[DFT-r2SCAN] hexagonal InGaW6Te6 [P-6]: ECS flatness = 1, elongation of the Wulff shape = 11, formation energy at a particle size of 5 nm = -0.018 eV per atom